According to DFT-PBEsol, orthorhombic Hg4BeSe3S2 (space group Imm2) has a ΔE_f of -0.27 eV/atom. At the DFT (r2SCAN) level, cubic Ga2MgCa (space group Fm-3m) shows a minimum Ca–Ga interatomic distance of 3.02 Å and a minimum Mg–Ga interatomic distance of 3.02 Å. According to DFT (r2SCAN), monoclinic Ta2Sc2C3 (space group C2/m) has a bulk modulus of 176 GPa. According to DFT (r2SCAN), AcSb5O12 (space group R-3m) has an average Bader volume of Ac of 19.7 Å^3, an average Bader volume of Sb of 14.5 Å^3 and an average Bader volume of O of 14.3 Å^3. At the r²SCAN+rVV10 level, CuAu (101)/Ta2O5 (100) (remark: this method failed a lab check: a work of adhesion's change between two substrates) shows an interfacial cleavage energy of 0.83 J m⁻², a work of adhesion (capped at twice the metal surface energy) of 0.83 J m⁻² and a contact angle θ of 114 deg. According to DFT (r2SCAN), monoclinic Ni2ErB2 (space group C2/c) has an elastic constant C11 of 327 GPa, an elastic constant C12 of 126 GPa, an elastic constant C13 of 98.2 GPa, an elastic constant C22 of 212 GPa, an elastic constant C23 of 160 GPa and an elastic constant C33 of 305 GPa. At the WC level, half-Heusler BiNiHo shows a total magnetic moment per atom of 1.28 Bohr magnetons per atom. At the DFT (r2SCAN) level, La2HfN2Se2 (space group I4/mmm) shows an electron DOS effective mass of 1.0 m0, a conduction-band effective DOS at 300 K of 2.5e+19 per cm³, an energy offset of the second conduction band from the first of 0.03 eV, an effective mass of holes of 0.48 m0, a hole density-of-states effective mass of 0.85 m0 and an effective density of states for holes at T = 300 K of 2e+19 per cm³.